1. Cs₂AgGaBr₆ (space group Fm3̄m, cubic), cell parameters taken from Cs₂AgInBr₆: HSEsol calculated Eg^dir 1.123 eV